Simulation summary

DFT-HSE06 run on Ca2In2O5 (Pnma, #62) finished: conventional cell volume (Z = 4) = 511.9 Å³